Computed values

calcium europium selenide CaEuSe2 (R-3m, rhombohedral) by r2SCAN+rVV10 → energy above hull 12 meV/atom, cohesive energy 4.84 eV/atom, states at Fermi level 0.18 per eV per atom, unenhanced Sommerfeld coefficient 1.72 mJ/(mol K²), density 5.37 g/cm³
intermetallic Sc3Au4 (I4/mmm, tetragonal) by r²SCAN → energy above hull 82 meV/atom, cohesive energy 4.47 eV/atom, states at Fermi level 0.43 per eV per atom, unenhanced Sommerfeld coefficient 7.00 mJ/(mol K²), density 11.37 g/cm³, formation energy with spin-orbit coupling -0.802 eV/atom
intermetallic MgAg14Al (Amm2, orthorhombic) by r²SCAN → energy above hull 24 meV/atom, cohesive energy 2.87 eV/atom, states at Fermi level 0.33 per eV per atom, unenhanced Sommerfeld coefficient 12.5 mJ/(mol K²), density 9.41 g/cm³
Ti2RuIr (P4/mmm) by r²SCAN → energy above hull 42 meV/atom, cohesive energy 6.56 eV/atom, states at Fermi level 0.72 per eV per atom, unenhanced Sommerfeld coefficient 6.76 mJ/(mol K²), density 11.03 g/cm³, formation energy with spin-orbit coupling -0.857 eV/atom
BaSc4Al5 (P4/mmm) by r²SCAN → energy above hull 82 meV/atom, cohesive energy 3.98 eV/atom, states at Fermi level 0.54 per eV per atom, unenhanced Sommerfeld coefficient 12.8 mJ/(mol K²), density 3.46 g/cm³
intermetallic Y4Ni2Zn5 (P2/m, monoclinic) by r²SCAN → energy above hull 103 meV/atom, cohesive energy 3.35 eV/atom, states at Fermi level 0.70 per eV per atom, unenhanced Sommerfeld coefficient 18.0 mJ/(mol K²), density 6.04 g/cm³
intermetallic BaLa3Ru (Amm2, orthorhombic) by r²SCAN → energy above hull 66 meV/atom, cohesive energy 4.18 eV/atom, states at Fermi level 0.78 per eV per atom, unenhanced Sommerfeld coefficient 9.20 mJ/(mol K²), density 5.56 g/cm³
intermetallic Zr2V3W (R-3m, rhombohedral) by r²SCAN → energy above hull 33 meV/atom, cohesive energy 5.57 eV/atom, states at Fermi level 1.37 per eV per atom, unenhanced Sommerfeld coefficient 19.32 mJ/(mol K²), density 8.40 g/cm³, formation energy with spin-orbit coupling -0.008 eV/atom
MnTi5Te10 (P-1) by r2SCAN+rVV10 → energy above hull 6 meV/atom, cohesive energy 4.13 eV/atom, states at Fermi level 0.51 per eV per atom, unenhanced Sommerfeld coefficient 19.0 mJ/(mol K²), density 6.19 g/cm³, formation energy with spin-orbit coupling -0.803 eV/atom
intermetallic Mn2Co (C2/m, monoclinic) by r²SCAN → energy above hull 116 meV/atom, cohesive energy 3.84 eV/atom, states at Fermi level 0.59 per eV per atom, unenhanced Sommerfeld coefficient 4.20 mJ/(mol K²), density 7.44 g/cm³
intermetallic TiV2 (I4/mmm, tetragonal) by r²SCAN → energy above hull 0.0 meV/atom, cohesive energy 4.69 eV/atom, states at Fermi level 1.02 per eV per atom, unenhanced Sommerfeld coefficient 7.17 mJ/(mol K²), density 5.38 g/cm³
intermetallic CaSc3Pd4 (P4/mmm, tetragonal) by r²SCAN → energy above hull 0.0 meV/atom, cohesive energy 4.69 eV/atom, states at Fermi level 0.55 per eV per atom, unenhanced Sommerfeld coefficient 10.32 mJ/(mol K²), density 6.62 g/cm³
barium silver oxide Ba2AgO4 (I4/mmm, tetragonal) by r²SCAN → energy above hull 45 meV/atom, cohesive energy 4.39 eV/atom, states at Fermi level 0.09 per eV per atom, unenhanced Sommerfeld coefficient 1.54 mJ/(mol K²), density 6.56 g/cm³
intermetallic Y4Mg3Fe2 (P2/m, monoclinic) by r²SCAN → energy above hull 77 meV/atom, cohesive energy 3.44 eV/atom, states at Fermi level 0.75 per eV per atom, unenhanced Sommerfeld coefficient 16.02 mJ/(mol K²), density 4.03 g/cm³
potassium cerium magnesium sulfide K3Ce2MgS6 (C2/m, monoclinic) by r2SCAN+rVV10 → energy above hull 13 meV/atom, cohesive energy 4.55 eV/atom, states at Fermi level 0.89 per eV per atom, unenhanced Sommerfeld coefficient 25.2 mJ/(mol K²), density 3.30 g/cm³
NbWMo2 (Fm-3m) by r²SCAN → energy above hull 0.0 meV/atom, cohesive energy 6.52 eV/atom, states at Fermi level 0.49 per eV per atom, unenhanced Sommerfeld coefficient 4.68 mJ/(mol K²), density 12.03 g/cm³, formation energy with spin-orbit coupling -0.101 eV/atom